Simulation summary

| compound | symmetry | functional | remark | result |
|---|---|---|---|---|
| Mo4Ta3 | R3m, #160 | r2SCAN meta-GGA | - | density 13.31 g/cm^3; mean nearest-neighbour (NN) spacing 2.737 angstrom; cell parameter a 4.523 angstrom; lattice parameter c 19.57 angstrom; average distance from the Ta site to the atoms in its nearest-neighbour shell 2.927 angstrom |
| Fr2Pu3O14Te2 | P-1, #2 | r2SCAN+U | - | Pu 6d orbital occupancy per atom 1.6; plutonium 6d band centre (filled states only, valence band top at zero) -3.69 eV; Pu 5f orbital occupancy per atom 4.8; plutonium 5f band centre (filled states only, valence band top at zero) -2.03 eV; Te 5s orbital occupancy per atom 1.3; tellurium 5s band centre (filled states only, valence band top at zero) -8.29 eV |
| CuFeSe2 | P-42m | DFT-LDA | in its own antiferromagnetic order | net spin moment 0.00 Bohr magnetons per atom |
| knorringite (Cr2Mg3Si3O12) | - | r2SCAN+U shifted to the HSE06 gap | - | absorption threshold for vertical transitions at α = 10 μm⁻¹ 6.92 eV; direct-transition absorption coefficient α(589 nm) 0.00 per μm; ideal solar cell efficiency for a 0.5 μm thick absorber with direct absorption only 0.0 % |